Within revTPSS, cubic BHf4P3 [Pm-3m, #221] is found to have a cell volume (8 atoms) of 133.2 Å³ and a volume per atom of 16.66 Å³.